Simulation summary

When the Zr_Sc–V_Sc complex in C-type Sc₂O₃ is calculated with HSE06 (remark: at or just beyond a band edge in HSE06), the transition level above valence band (-2/-4) is 5.80 eV and the transition level below conduction band (-2/-4) is -0.10 eV.
We ran r²SCAN+rVV10 on V₂SiS₄ (space group Pnma, no. 62) and found that its net moment is 0.00 μB per atom.
When LiNbO3-type ZnSnO3 (space group R3c) is calculated with DD-r²SCANH, the theoretical smallest direct gap is 4.133 eV. In experiments on it, the band gap is 3.4 eV.
When In₂Mg₅Si₂ (space group Cmce, no. 64) is calculated with r2SCAN, the field gradient Vzz (In) is -12.4 ×10²¹ V/m², the field gradient's asymmetry (In) is 0.46, the quadrupole coupling size (In) is 232 MHz, the highest NQR line (In) is 38.0 MHz, the field gradient Vzz (Si) is -0.79 ×10²¹ V/m² and the field gradient's asymmetry (Si) is 0.00.